2H-SnS2, sheared by +3.6% between the [0001] and [11-20] axes by PET-OMat-S+D3(BJ) (machine-learned potential) => strain energy Es 0.639 meV atom⁻¹, stress in shear 0.242 GPa
KCdScBr6 [P-31c] by r2SCAN+rVV10 => conduction-band effective mass 2.40 mₑ
TiTa5 [P2_1/m] by DFT-r2SCAN => unscreened Drude ħω_p 5.22 eV, lowest of the three principal unscreened plasma energies 5.11 eV, position of the lowest plasmon resonance 21.01 eV, quasi-static Q_LSPR (−ε1/ε2) at 633 nm 0.79, total solar absorptance of an opaque surface 32 %, VLT (10 nm film) 46 %
Ca2MnAsO6 [P2_1/m] by r2SCAN+U shifted to the HSE06 gap => refractive index at 589 nm in a direction 29° from the a axis 2.04, refractive index at 32° from [001] at a wavelength of 589 nm 2.16, b-axis refractive index at 589 nm 2.16
Pd3SbO8 [R-3m] by DFT-r2SCAN => Pd magnetic moment 0.15 μ_B
galena (PbS) [Fm-3m], interstitial Ta, in the growth that favours it most by r2SCAN+rVV10 with HSE06 band edges (remark: further charges may be stable) => defect formation enthalpy with the Fermi energy at midgap 2.60 eV
Y2Al2Ge2C [I4/mmm] by DFT-HSE06 => theoretical energy band gap 0.00 eV
B6P [R-3m], vacancy on the phosphorus sublattice (VP) by r2SCAN with HSE06 band edges => number of unpaired electrons in the +1 charge state 0.00, number of unpaired electrons in the 0 charge state 1, number of unpaired electrons in the -1 charge state 0.00, number of unpaired electrons in the -2 charge state 1
Hf4BN3 [Pm-3m] by vdW-DF3-opt1 => volume per atom 11.9 Å3/atom
Ba3YPtRuO9 [C2/m] by DFT-r2SCAN => average partial charge on barium by Bader partitioning 1.61 e, average partial charge on yttrium by Bader partitioning 2.19 e, average partial charge on platinum by Bader partitioning 1.57 e, average partial charge on ruthenium by Bader partitioning 2.05 e, average partial charge on oxygen by Bader partitioning -1.18 e
Sr5CaAg4Hg2 [C2/m], lattice parameters set to Sr5CaAg4Zn2 values by DFT-PBEsol => near-Fermi-level density of states (DOS, window half-width ≈ 0.4 eV) 0.711 states/eV per atom
TeF4 [P2_12_12_1], positive charge carriers (holes) by r2SCAN+SOC => Seebeck coefficient α for a doping density of 1e+18/cm³ at 900 K 786 μV K⁻¹, Seebeck coefficient α for a doping density of 1e+19/cm³ at 900 K 588 μV K⁻¹, Seebeck coefficient α for a doping density of 1e+20/cm³ at 900 K 390 μV K⁻¹, Seebeck coefficient α for a doping density of 1e+21/cm³ at 900 K 195 μV K⁻¹
Cu(C4H4N2)(SCN) [P2_1], n-type conduction by HSE06+SOC (remark: The electrons are so heavy that they may hop rather than move in bands, which the calculation assumes) => Seebeck coefficient α for a doping density of 1e+18/cm³ at room temperature -740 μV K⁻¹, Seebeck coefficient α for a doping density of 1e+19/cm³ at room temperature -542 μV K⁻¹, Seebeck coefficient α for a doping density of 1e+20/cm³ at room temperature -344 μV K⁻¹, Seebeck coefficient α for a doping density of 1e+21/cm³ at room temperature -158 μV K⁻¹
bixbyite In2O3 [Ia-3], Sn on In's site next to Zn on In's site by PBE0 => E(+/0) - E_VBM 0.88 eV
Ni5B3 [P-1] by DFT-r2SCAN => net magnetic moment μ 0.00 μB/atom
YTi2Al6 [P6/mmm] by DFT (LDA) => near-Fermi-level density of states (DOS, window half-width ≈ 0.2 eV) 0.506 states/eV per atom
LaZn2PN4(102) surface [I-42m], terminated by N over N and LaZn2P by DFT-r2SCAN => shift of the outer N atoms toward the vacuum, relative to the slab midplane -0.20 Å
La2HgOsO8 [C2/m] by DFT-r2SCAN => volume per atom 15.0 Å3/atom
Ag2HgGeSe4 [I-4] by r2SCAN+rVV10 => theoretical energy band gap 0.23 eV
MgAu2P2S6 [C2] by r2SCANh => net magnetic moment μ 0.00 μB/atom
PtSn2 [P21/c], (010) surface, 13.1 Å film by DFT-HSE06 => WF 4.18 eV
Fm-3m PbSe(111) on Pc Ag2ZnSiS4(010) by r2SCAN+rVV10 => ideal work of separation 0.26 J/m^2, minimum atom–atom distance between film and substrate 3.11 Å, interface dipole potential -0.26 eV
Mo2AsP [Imm2] by DFT-r2SCAN => bulk elastic modulus 212 GPa
Zn4Si3GeO12 [Cm] by MACE-MPA-0 (machine-learned potential) (remark: doubtful: the cell and its end members may not have kept one structure) => enthalpy of mixing ΔH_mix from the Ibam end members ZnSiO3 and ZnGeO3 6.255 meV atom⁻¹